DFT results

With RPBE, we obtain for MgZrAs2 (P6_3mc, no. 186) (compare: mixture) a V0 (RPBE) of 21.58 Å³/atom and a RPBE formation energy of -0.783 eV/atom.